First-principles data

## monoclinic As2Cd (#14)
r2SCAN+rVV10 shifted to the HSE06 gap results
calculated absorption threshold measured from the band-gap energy: 0.03 eV
direct optical absorption onset E_onset at 10 μm⁻¹: 2.02 eV
direct absorption coefficient at 589 nm: 12 per μm
limiting efficiency of a 0.5-micrometre-thick solar cell based on the direct absorption spectrum: 19.4 %